| crystal | space group | functional | remark | result |
|---|---|---|---|---|
| LuAuTe2 | P3m1 | r²SCAN+rVV10 | - | total spin moment per formula unit 0.00 μB |
| AlNi3Fe2 | P4/mmm | r²SCAN | - | magnetic moment per formula unit 7.35 μB |
| SrScFe4Ge4 | C2/m | DFT-LDA | another spin order may be lower | net moment 3.86 μB/formula unit |
| Zr2CTe | P6_3/mmc | r²SCAN | - | magnetic moment 0.00 μB/formula unit |
| MnNi2 | P-3m1 | TM | not the ground state | total magnetic moment per formula unit 4.19 μB |
| AlPtU | P-62m | GGA-PBEsol | other calculations of this phase find no net moment | total magnetic moment 2.00 μB per formula unit |
| SnAuTh | P6_3mc | r²SCAN | - | net magnetic moment 0.00 μB per formula unit |
| PoOBr2 | C2/m | r²SCAN+rVV10 | - | total magnetic moment 0.00 μB per formula unit |
| Ca2ScIrO6 | C2/m | r²SCAN | - | total magnetic moment per formula unit 2.0 μB |
| PtFe2Ta | I-4m2 | HSE | - | magnetic moment 4.52 μB per formula unit |
| D019 Mn3Ga | P63/mmc | r²SCAN | - | net moment per formula unit 3.83 μB |
| Lu2Cr2O7 | I41/amd | r²SCAN | - | magnetic moment 0.00 μB per formula unit |
| CrHo2O2S4 | P2_1/m | r²SCAN+rVV10 | 4f moments left out | total magnetic moment 0.00 μB/formula unit |
| barium metavanadate | C222 | DFT-LDA | - | net magnetic moment 0.00 μB/formula unit |
| FeScBC | P4mm | r²SCAN | another spin order may be lower | magnetic moment 1.86 μB/formula unit |
| Ga2ZnIr | P4_2/mnm | HSE | - | magnetic moment per formula unit 0.00 μB |